First-principles data

formula & space group & case & measured & functional & remark & result \\
\hline
tetragonal LaPPt$_3$ & P4mm & - & - & r²SCAN & - & E above hull 15 meV per atom; cohesion energy 6.00 eV/atom; DOS at the Fermi level 0.54 per eV per atom; unrenormalised electronic heat capacity coefficient 6.40 mJ/(mol K²); crystallographic density D$_x$ 13.66 g/cm3; formation energy E$_f$ calculated with spin–orbit coupling (SOC) -1.101 eV/atom \\
amorphous Si80Al12Ca8 oxide & - & - & - & r2SCAN+rVV10 & a learned potential made the glass & vibrational entropy at 300 K 1.76 k_B per atom; energy of zero-point motion 101 meV per atom \\
Ca4SiGe & R-3m & - & - & PET-OMAD-S (machine-learned potential) & - & lowest zone-center optical phonon frequency (negative if imaginary) 91.91 cm⁻¹; linear CTE α$_{avg}$ (300 K) 28.11 10⁻⁶/K; Grüneisen constant γ at 300 K 2.458; isobaric heat capacity C$_p$ at T = 300 K 151.38 J/(mol K); third-law entropy at 298.15 K 209.16 J/(mol K) \\
MgScPtRh & F-43m & - & - & PET-OMAD-S (machine-learned potential) & - & lowest zone-center optical phonon frequency (negative if imaginary) 133.9 cm⁻¹; linear CTE α$_{avg}$ (300 K) 11.92 10⁻⁶/K; Grüneisen constant γ at 300 K 2.010; isobaric heat capacity C$_p$ at T = 300 K 94.52 J/(mol K); third-law entropy at 298.15 K 127.92 J/(mol K) \\
hexagonal Pt$_2$SrZn$_3$ & P6/mmm & - & - & r²SCAN & - & E above hull 24 meV per atom; cohesion energy 3.59 eV/atom; DOS at the Fermi level 0.38 per eV per atom; unrenormalised electronic heat capacity coefficient 5.40 mJ/(mol K²); crystallographic density D$_x$ 10.17 g/cm3; formation energy E$_f$ calculated with spin–orbit coupling (SOC) -0.640 eV/atom \\
anti-NiAs-type NNb & - & under 10 GPa & NNb (phase not stated) at ambient pressure: standard entropy = 8.25 cal/(mol K) (298 K) & r²SCAN & - & third-law entropy at 298.15 K 29.14 J/(mol K) \\
cubic AlTi$_2$W & Fm$\bar{3}$m & - & - & PBEsol+DMFT & - & γ$_{el}$ 8.316 mJ/(mol K²) \\
trigonal CdInPS & P3m1 & - & - & r2SCAN, harmonic, at constant volume & - & harmonic vibrational heat capacity at 298 K calculated with r2SCAN 91.6 J/(mol K) \\
Ag2Mn2AlS6 & C2/m & - & - & r²SCAN & - & C$_V$,m at 50 K 70 J/(mol K); C$_V$,m at 100 K 151 J/(mol K); C$_V$,m at 200 K 228 J/(mol K); C$_V$,m at 298 K 251 J/(mol K); C$_V$,m at 600 K 268 J/(mol K); C$_V$,m at 1000 K 272 J/(mol K) \\
cubic CoCu$_2$Sn & F$\bar{4}$3m & - & - & PBEsol+DMFT & - & γ$_{el}$ 10.080 mJ/(mol K²) \\
tetragonal B$_2$Mg$_2$Rh$_5$V & P4/mbm & - & - & r²SCAN & - & E above hull 4 meV per atom; cohesion energy 5.35 eV/atom; DOS at the Fermi level 0.27 per eV per atom; unrenormalised electronic heat capacity coefficient 6.5 mJ/(mol K²); crystallographic density D$_x$ 8.31 g/cm3 \\
K4EuP2S8 & Ibam & - & - & r2SCAN+rVV10 & - & entropy of lattice vibrations at 50 K 72 J/(mol K); entropy of lattice vibrations at 100 K 194 J/(mol K); entropy of lattice vibrations at 200 K 378 J/(mol K); entropy of lattice vibrations at 298 K 506 J/(mol K); entropy of lattice vibrations at 600 K 750 J/(mol K); entropy of lattice vibrations at 1000 K 938 J/(mol K) \\